Computed values

DFT-PBEsol predicts that PdIn₂ (I4/mcm) has a unit cell volume (12 atoms) of 240.2 Å³. DFT (r2SCAN) gives ZnInSiN3 (Cc) a unit cell volume of 284.3 Å³, a number of atoms in the cell of 24 and a volume per atom of 11.85 Å³. DFT (r2SCAN) predicts that KTlCu₂Cl₄ (I222) has a unit-cell volume (16 atoms) of 423.8 Å³. DFT (r2SCAN) predicts that NbTcO₄ (Pc) has a conventional cell volume (Z = 2) of 135.5 Å³. r2SCAN+U predicts that Rb₂MnO₃ (Cmcm) has a unit cell volume of 402.7 Å³ and a number of formula units Z of 4. DFT (r2SCAN) gives KLi₄Nb₅O₁₀ (P6̄m2) a unit cell volume of 202.4 Å³ and a number of formula units Z of 1. hybrid DFT (HSE06) predicts that BeCO3 (P-6) has a unit cell volume of 87.45 Å³ and a number of atoms in the cell of 5. rVV10 predicts that ZrIr (Pm3̄m) has a unit cell volume of 37.08 Å³, a number of formula units Z of 1 and a volume per atom of 18.54 Å³.